Simulation summary

We ran LC-ωPBE on defect chalcopyrite mercury gallium selenide [I-4] (at the r2SCAN+rVV10 geometry) and found that its theoretical Eg is 6.30 eV. As measured, HgGa2Se4 (I-4) has a band gap of 1.95 eV (defect chalcopyrite, 298 K).
When Cs2TlFeO4 [I-4] is calculated with HSE06, the theoretical Eg is 2.80 eV.
We ran LDA on Hf3Nb2Sc [P-62m] (with the lattice vectors of ScHf3Zr2) and found that its theoretical Eg is 0.00 eV.
When Ge4NiZr [P4/mmm] (+1% equibiaxial strain in (001)) is calculated with AM05, the theoretical Eg is 0.00 eV.
When CrSe6Ta2 [C2/m] is calculated with HSE06, the theoretical Eg is 0.00 eV.
We ran HSE06 on MnCl2·H2O [Pnma] and found that its theoretical Eg is 4.89 eV.
When Bi5SSr8 [I-4] is calculated with r²SCAN+rVV10, the theoretical Eg is 0.00 eV.
We ran HSE06 on O5RaV2 [Pmmn] and found that its theoretical Eg is 3.37 eV.
When Co2Pt [Fd-3m] (FM configuration) is calculated with LDA, the theoretical Eg is 0.00 eV.
We ran HSE06 on double perovskite calcium magnesium tungstate and found that its theoretical Eg is 4.87 eV.
When B15K7O30SrY2 [R32] is calculated with HSE06, the theoretical Eg is 6.22 eV.
We ran HSE06 on Cd2H2O6S [C2/c] and found that its theoretical Eg is 4.55 eV.
We ran r2SCAN on N4TaZr2 [C2/m] and found that its theoretical Eg is 0.00 eV.
We ran r²SCANh on AgBiTe2 [R-3m] and found that its theoretical Eg is 0.47 eV. Experiment gives AgBiTe2 (rocksalt (B1), Fm-3m) a band gap of 0.3 eV.
We ran r²SCAN with spin-orbit coupling on AuTeI [P21/c] (on the r2SCAN+rVV10 structure) and found that its theoretical Eg is 0.88 eV. Measurements on it find an optical gap of 0.9 eV (approximate value, spectral reflectance).
When Ag5Ca3F12 [P-62m] is calculated with HSE06, the theoretical Eg is 0.53 eV.
We ran rVV10 on Cu4MgTl [F-43m] and found that its theoretical Eg is 0.00 eV.
We ran MVS on Ge3S2Te4 [P3m1] (-0.5% equibiaxial strain in (0001)) and found that its theoretical Eg is 0.00 eV.
When RhP (rhodium monophosphide) [Cmcm] is calculated with mBEEF, the theoretical Eg is 0.00 eV. When RhP (phase not stated) is measured, the band gap is 0 eV (a metal, no gap).
We ran PBEsol on GeSbTa [P4/nmm] and found that its theoretical Eg is 0.00 eV.
When Na2TmReN4 [Pmn21] is calculated with HSE06 (remark: 4f levels left out), the theoretical Eg is 3.69 eV.
When BCa2FN2 [Pnma] is calculated with HSE06, the theoretical Eg is 4.13 eV.
We ran HSE06 on CoCuO7V2 [P1] and found that its theoretical Eg is 2.23 eV.
We ran PBEsol on ZnAuAg3 [Cm] (Cm order with 100% unlike pairs) and found that its theoretical Eg is 0.00 eV.